First-principles data

MgZnO2 (Pmn21); PBE; conventional cell volume 98.21 Å³; number of formula units Z 2
Cd$_{5}$Hg$_{2}$S$_{6}$Se (Imm2); PBEsol; conventional cell volume 709.8 Å³; number of formula units Z 2
Mg8S7Se (P3m1); PET-OMat-S (machine-learned potential); conventional cell volume 376.8 Å³; number of atoms in the cell 16; volume per atom 23.55 Å³
RbMg$_{2}$GaF$_{6}$ (R3m); r2SCAN; conventional cell volume (hexagonal axes) 393.9 Å³; number of atoms in the cell 30
VNi$_{2}$Si$_{3}$ (Ibam); r2SCAN; conventional cell volume 318.1 Å³; number of formula units Z 4
KBePdF5 (C2/c); r2SCAN; conventional cell volume 452.2 Å³; number of atoms in the cell 32; volume per atom 14.13 Å³
Sr$_{2}$BiSbV$_{2}$O$_{10}$ (P1); PET-OMat-S+D3(BJ) (machine-learned potential); conventional cell volume (16 atoms) 249.5 Å³; volume per atom 15.59 Å³
rhombohedral barium titanate; SevenNet-0 (machine-learned potential); conventional cell volume (hexagonal axes, 15 atoms) 203.1 Å³
CaCdCo5Zn5 (P3m1); MACE-MPA-0 (machine-learned potential); conventional cell volume 181.6 Å³; number of formula units Z 1
nickel germanide (Pmmn); optB88-vdW; conventional cell volume (4 atoms) 53.93 Å³; volume per atom 13.48 Å³
NaCdBi (F-43m); PET-MAD-S 1.6 (machine-learned potential); conventional cell volume 356.7 Å³; number of formula units Z 4
Nb5In2 (C2/m); r2SCAN; conventional cell volume (Z = 2) 266.1 Å³
manganese bismuth (P6$_{3}$/mmc); LDA; conventional cell volume (4 atoms) 82.21 Å³; volume per atom 20.55 Å³
NaCuBrI (P3m1); PBEsol; conventional cell volume (4 atoms) 120.3 Å³
Si7C (Pmm2); GFN1-xTB (tight binding); conventional cell volume (Z = 1) 150.5 Å³; volume per atom 18.81 Å³
InAl$_{3}$As$_{4}$ (P3m1); AM05; conventional cell volume 194.0 Å³; number of formula units Z 1
copper gallium oxide (Cmc2$_{1}$); PBEsol; conventional cell volume (16 atoms) 181.5 Å³
antifluorite sodium sulfide; RPBE; conventional cell volume 302.2 Å³; number of formula units Z 4
Ti$_{4}$ON$_{3}$ (Pm-3m); r2SCAN; conventional cell volume (Z = 1) 76.08 Å³; volume per atom 9.510 Å³
ZrAuCu$_{4}$ (F-43m); EAM (force field); conventional cell volume (24 atoms) 331.2 Å³; volume per atom 13.80 Å³
Cs$_{2}$SrZn$_{2}$S$_{4}$ (C2/m); r2SCAN; conventional cell volume 507.3 Å³; number of atoms in the cell 18; volume per atom 28.18 Å³
Na$_{3}$AgTe$_{2}$ (Ibam); rev-vdW-DF2; conventional cell volume (24 atoms) 770.4 Å³
BaZn$_{2}$O$_{3}$ (Immm); SevenNet-0 (machine-learned potential); conventional cell volume (12 atoms) 166.2 Å³
Ba$_{3}$Cu$_{4}$Sb$_{4}$ (C2/m); PBEsol; conventional cell volume (Z = 2) 564.6 Å³; volume per atom 25.66 Å³
PbSn$_{5}$S$_{6}$ (C2/m); LDA; conventional cell volume (Z = 2) 559.1 Å³; volume per atom 23.30 Å³
Ni$_{7}$Ti$_{2}$O$_{11}$ (C2/m); r2SCAN; conventional cell volume (40 atoms) 390.8 Å³
CuAg$_{3}$ (Pm-3m); r2SCAN; conventional cell volume 63.54 Å³; number of formula units Z 1; volume per atom 15.89 Å³
Zr3In (I4/mmm); r2SCAN; conventional cell volume (Z = 2) 180.2 Å³
Ba2LuBiO6 (R-3); PBEsol+D3(BJ); conventional cell volume (hexagonal axes, 30 atoms) 455.9 Å³
LaSbTe$_{4}$ (P-6m2); LDA; conventional cell volume 202.1 Å³; number of atoms in the cell 6
MnCo2Pt5 (Cmmm); PBEsol; conventional cell volume (Z = 2) 220.3 Å³
AgHgPS3 (Cc); PET-OMAD-S (machine-learned potential); conventional cell volume 503.7 Å³; number of formula units Z 4